Calculated properties

1T-titanium(IV) sulfide, +2.4% [1-100]/[11-20] shear strain by r2SCAN+D3(BJ) => lowest Γ-point phonon frequency excluding acoustic modes (imaginary reported as negative) 136.6 1/cm
Na<sub>3</sub>ScNp<sub>2</sub>S<sub>6</sub> (space group C2/m, no. 12) by DFT (r2SCAN) => volume 22.8 Å³/atom
BaHgSn<sub>2</sub>Br<sub>8</sub> (space group P-1, no. 2) by r2SCAN+rVV10 => Ba 5p orbital occupancy per atom 6.0, Ba 5p-band center vs. VBM (occupied states) -12.27 eV, Hg 5d orbital occupancy per atom 9.9, Hg 5d-band center vs. VBM (occupied states) -6.37 eV, Sn 5s orbital occupancy per atom 1.9, Sn 5s-band center vs. VBM (occupied states) -4.75 eV
B<sub>4</sub>PAsSb<sub>2</sub> (space group R3m, no. 160) by PET-OMAD-S+D3(BJ) (machine-learned potential) => B<sub>0</sub> 127 GPa
diamond(001) contacted by gadolinium disilicide by r2SCAN with HSE06 band edges (remark: this method failed its lab check; 4f levels left out) => barrier height Φ<sub>Bn</sub> 4.26 eV, barrier height Φ<sub>Bp</sub> 1.04 eV
U (space group Cmcm) by DFT (r2SCAN) => maximum ρλ over the transport axes 6.00 ×10⁻¹⁶ Ω m²
Y2Ni4GeSb3 (space group P-4m2) by DFT (r2SCAN) => cell length a 4.271 angstrom, lattice parameter c 10.00 angstrom
BaSr<sub>2</sub>MgSi<sub>2</sub>O<sub>8</sub> (space group P-3m1, no. 164), point defect F<sub>O</sub>, 2d (1/3, 2/3, z) with z = 1.0, growth limit where the defect's ΔH<sub>f</sub> is lowest by r2SCAN with HSE06 band edges => defect formation energy at the valence band maximum (q = +1) -3.06 eV, defect formation energy at the valence band maximum (q = 0) 2.69 eV, defect formation energy at the valence band maximum (q = -1) 7.35 eV
Sr<sub>6</sub>MgAu (space group Amm2, no. 38) by DFT (r2SCAN) => N(E<sub>F</sub>) with SOC 0.88 per eV per atom
SmMoO4F (space group P21/c) by DFT (r2SCAN) => Sm 5d orbital occupancy per atom 1.0, Sm 5d-band center vs. VBM (occupied states) -2.81 eV, Mo 4d orbital occupancy per atom 3.4, Mo 4d-band center vs. VBM (occupied states) -3.55 eV, O 2p orbital occupancy per atom 4.7, O 2p-band center vs. VBM (occupied states) -1.81 eV
cobalt metatitanate (space group R-3, no. 148) by revTPSS (remark: in its own antiferromagnetic order) => net spin moment 0.00 μ_B/atom
Sn<sub>2</sub>GeS<sub>2</sub>Se<sub>4</sub> (space group C2/m, no. 12), 2D sheet, 1L nanosheet by r2SCAN+D3(BJ)-ATM => cleavage energy 0.25 J/m^2
CaHoCuSe<sub>2</sub>S (space group Cmcm, no. 63) by r2SCAN shifted to the HSE06 gap => long-wavelength index of refraction 2.60, optical dielectric constant 6.77, n at 589 nm 2.81, birefringence in the long-wavelength limit 0.045, refractive-index anisotropy at 589 nm 0.050, threshold energy for direct absorption of 1 per micrometer 2.60 eV
YAu<sub>5</sub> (space group F-43m, no. 216) by DFT (r2SCAN) => optical absorption per unit volume of a small spherical particle in water between 400 and 700 nm 18 μm²/μm³, optical absorption per unit volume of a small spherical particle in water between 700 and 1350 nm 6.1 μm²/μm³
Ti<sub>5</sub>VN<sub>3</sub> (space group Cmmm, no. 65) by DFT (r2SCAN) => calculated density 5.12 g cm⁻³
NaUF<sub>5</sub>·H<sub>2</sub>O (space group P2<sub>1</sub>/c, no. 14) by r2SCAN+U => volume 11.6 Å³/atom
HgGa<sub>4</sub>As<sub>4</sub>Se (space group R3m, no. 160), point defect Ga<sub>Hg</sub>, in the growth environment that most promotes this defect by r2SCAN+rVV10 with HSE06 band edges => formation energy with the Fermi level at midgap -0.04 eV
InTa7O19 (space group P-6c2) by DFT (r2SCAN) => mean atoms-in-molecules (AIM) charge on In 2.02 e, mean atoms-in-molecules (AIM) charge on Ta 3.08 e, mean atoms-in-molecules (AIM) charge on O -1.24 e
perovskite cadmium hafnate by r2SCAN shifted to the HSE06 gap => long-wavelength index of refraction 2.08, optical dielectric constant 4.34, n at 589 nm 2.13, birefringence in the long-wavelength limit 0.022, refractive-index anisotropy at 589 nm 0.024, Abbe number 33
Li4InAsO6 (space group C2), interstitial H by r2SCAN with HSE06 band edges => PL FWHM (300 K, hole capture, initial charge -1) 0.77 eV
Ba<sub>3</sub>Sb<sub>2</sub>O<sub>6</sub> (space group C2/m, no. 12) by DFT (r2SCAN) => electron effective mass at 25° from [101] 0.28 m_0, electron m* (∥ b) 0.41 m_0, electron effective mass at 3° from [10−1] 0.74 m_0
cubic aluminum(100)/tetragonal NaMgAs(101) interface, fit 3 by r2SCAN+rVV10 => closest atomic contact across the interface 2.67 angstrom, interface dipole 1.50 eV
D0a NbNi<sub>3</sub>, uniaxial [100] strain of -1% by hybrid DFT (HSE06) => DOS near E<sub>F</sub> (about ±0.2 eV) 0.397 states/eV per atom, strain energy per atom 1.238 meV/atom, uniaxial stress (tension positive) -3.075 GPa
VGaAl<sub>2</sub> (space group I-4m2, no. 119) by DFT (r2SCAN) => α<sub>s</sub> (opaque sample) 48 %, light transmittance τ<sub>v</sub> of a 10 nm layer 17 %, hyperbolic bandwidth 0.00 eV, mean interband ε″ (800–2500 nm) 17
TiNi<sub>4</sub>Au (space group F-43m, no. 216) by DFT (r2SCAN) => elastic stiffness C11 324 GPa, elastic stiffness C12 154 GPa, elastic stiffness C44 107 GPa
GdAuTe<sub>2</sub> (space group P-42<sub>1</sub>m, no. 113) by r2SCAN+rVV10 => in-plane (ab) electron effective mass 0.22 m_0, effective electron mass in the c direction 0.62 m_0
amorphous germanium-antimony-tellurium-selenium (37 at.% Ge, 14 at.% Sb, 39 at.% Te and 10 at.% Se) by r2SCAN+rVV10 (remark: a learned potential made the glass) => mass density (ρ) 5.54 g cm⁻³
NiInNbSe<sub>3</sub> (space group P2<sub>1</sub>/m, no. 11) by DFT (r2SCAN) => R(450 nm) 42 %, R(550 nm) 44 %, R(633 nm) 41 %, R(650 nm) 40 %
GaP0.375As0.625 (space group P63mc), random alloy by hybrid DFT (HSE06) => energy gap E<sub>g</sub> from the VBM to the CB valley at k ≈ (0.45, 0, 0.33) 1.89 eV, M-point conduction band edge relative to the VBM 2.01 eV
ferrous sulfite (space group R-3, no. 148), temp. 300 K by r2SCAN+U => lattice component of thermal conductivity (κ<sub>l</sub>) 2.3 W/m-K, monoisotopic lattice thermal conductivity 2.3 W/m-K, κ<sub>lat</sub> (grain size 100 nm) 1.9 W/m-K, lattice contribution to the thermal diffusivity 0.93 mm²/s, volumetric specific heat at constant volume 2.42 MJ/(m³ K), heat-capacity-weighted anharmonic linewidth-to-frequency ratio in percent 3.3
BaLaCuO<sub>3</sub> (space group Cmcm, no. 63) by DFT (r2SCAN) => mean atoms-in-molecules (AIM) charge on Ba 1.52 e, mean atoms-in-molecules (AIM) charge on La 2.08 e, mean atoms-in-molecules (AIM) charge on Cu 0.43 e, mean atoms-in-molecules (AIM) charge on O -1.34 e
Sc<sub>3</sub>CrAl<sub>3</sub>Si<sub>2</sub> (space group P-62m, no. 189) by DFT (r2SCAN) => N(E<sub>F</sub>) 0.30 per eV per atom